{"formula": "Cr₃MgAc₄O₁₂", "sg": "P1̄", "xc": "r2SCAN+U", "opposite-spin valence band edge below the VBM [eV]": 0.10, "energy of the other spin channel's band edge above the conduction band minimum [eV]": 1.50}
{"formula": "K2HgZnBr6", "sg": "R3", "xc": "r2SCAN+rVV10", "energy above the hull (EAH) [meV/atom]": 78, "cohesive energy of the solid [eV/atom]": 2.52, "ρ [g/cm^3]": 4.21, "ΔEf with SOC [eV/atom]": -1.201}
{"formula": "SnAuCu", "sg": "I4/mmm", "xc": "GGA-PBEsol", "frequency of the lowest Γ-point optical mode (negative values denote imaginary frequencies) [1/cm]": 39.18}
{"formula": "HfTaNb2C4", "sg": "R3m", "case": "(11-20) surface, 6.3 Å film", "xc": "HSE", "remark": "doubtful: it includes the strain energy of another functional's geometry", "surface energy σ [J m-2]": 3.6}
{"formula": "Pd₁₂Mn₃V", "sg": "P4/mmm", "xc": "r²SCAN", "nearest-neighbour Pd–Pd distance [Å]": 2.72, "shortest V–Pd bond length [Å]": 2.72, "shortest Mn–Pd bond length [Å]": 2.74}
{"formula": "BSiGeAs", "sg": "I2₁2₁2₁", "case": "superlattice, 1/1 stacking", "xc": "PET-MAD-S 1.6 (machine-learned potential)", "K0 [GPa]": 98}
{"formula": "Al₃Au₂IrHf₃", "sg": "P6̄2m", "case": "8 GPa", "xc": "SCAN", "electronic density of states near the Fermi level (within about 0.2 eV) [states/eV per atom]": 0.422}
{"formula": "La3ScSb5", "sg": "P63/mcm", "case": "elements: metals", "xc": "r2SCAN+rVV10", "minimum site-exchange energy of two unlike atoms [eV]": 2.44}